Computed values

AgCuInZn (space group F-43m) by r²SCAN -> cell volume V (Z = 4) 258.5 Å³, volume per atom 16.16 Å³